Computed values

Formula, System, Functional, Drift mobility at 300 K (a) [cm²/(V s)], Drift mobility at 300 K (c) [cm²/(V s)]
2H-WTe2, valence-band holes, PBEsol on HSE06 bands + spin-orbit coupling, 920, 180